DFT results

beta-calcium borohydride [P4_2/m, no. 84] by DFT-r2SCAN → vibrational free energy F_vib at T = 50 K 200 meV per atom, vibrational free energy F_vib at T = 100 K 199 meV per atom, vibrational free energy F_vib at T = 200 K 194 meV per atom, vibrational free energy F_vib at T = 298 K 184 meV per atom, vibrational free energy F_vib at T = 600 K 135 meV per atom, vibrational free energy F_vib at T = 1000 K 33 meV per atom
PbInLu6C2 [P4/mmm, no. 123], m/n superlattice, m = 2, n = 2 by DFT-r2SCAN → ΔEf -0.7 eV/atom
ThPbTl2Se4 [P2/m, no. 10] by DFT-HSE06 → calculated direct gap Eg^dir 1.85 eV, calculated band gap with SOC 1.17 eV, calculated smallest direct gap including spin–orbit coupling (SOC) 1.58 eV
Rb6TeI2Br2 [C2/m, no. 12] by r2SCAN+rVV10 → avg. Bader vol. (Rb) 31.0 Å³, avg. Bader vol. (Te) 70.2 Å³, avg. Bader vol. (I) 64.7 Å³, avg. Bader vol. (Br) 49.9 Å³
GeS [P4/nmm], holes by HSE06 with spin–orbit coupling → thermoelectric power (TEP) at 900 K with doping of 1e+18 per cubic centimetre 620 uV/K, thermoelectric power (TEP) at 900 K with doping of 1e+19 per cubic centimetre 433 uV/K, thermoelectric power (TEP) at 900 K with doping of 1e+20 per cubic centimetre 252 uV/K, thermoelectric power (TEP) at 900 K with doping of 1e+21 per cubic centimetre 113 uV/K
Al2MgLa3O9 [P-3m1, no. 164] by DFT-r2SCAN → volume per atom 11 Å³/atom
IrSiS [P2_1/c, no. 14] by DFT-r2SCAN → electric field gradient Vzz at Si -6.98 ×10²¹ V/m², EFG asymmetry (Si) 0.19, electric field gradient Vzz at S -2.13 ×10²¹ V/m², EFG asymmetry (S) 0.96, S NQCC (absolute value) 3.57 MHz, highest zero-field quadrupole resonance frequency of the S nuclei 2.04 MHz
MoFeSr4O8 [C2/m, no. 12] by r2SCAN+U → bulk/shear modulus ratio 1.92, speed of sound (longitudinal) 6.48 km/s, shear wave velocity 3.59 km/s, average speed of sound 4.00 km/s, Debye temperature (ΘD) 495 K, minimum lattice thermal conductivity 1.3 W/mK
C4H12N2O10P2V2 [P21/c] by r2SCAN+U+rVV10 shifted to the HSE06 gap → direct absorption onset at α = 1 μm⁻¹ 3.95 eV, calculated absorption threshold measured from the band-gap energy 0.01 eV, direct absorption onset at α = 10 μm⁻¹ 6.41 eV, α at 589 nm (direct transitions only) 0.00 per μm, photovoltaic efficiency limit of a 0.5 μm film from direct optical transitions 0.0 %
AlGa2Y6 [Immm, no. 71] by DFT-r2SCAN → mean atoms-in-molecules (AIM) charge on Y 1.12 e, mean atoms-in-molecules (AIM) charge on Ga -2.12 e, mean atoms-in-molecules (AIM) charge on Al -2.48 e
HfPd3In2 [Cmmm] by DFT-r2SCAN → C11 214 GPa, C12 82.0 GPa, C13 112 GPa, C22 205 GPa, C23 108 GPa, C33 166 GPa
RbLiMoO4 [Cc], interstitial H, in the growth that favours it most by r2SCAN with HSE06 band edges → defect formation energy at the valence band maximum (q = +1) -2.07 eV, defect formation energy at the valence band maximum (q = 0) 2.05 eV, defect formation energy at the valence band maximum (q = -1) 6.85 eV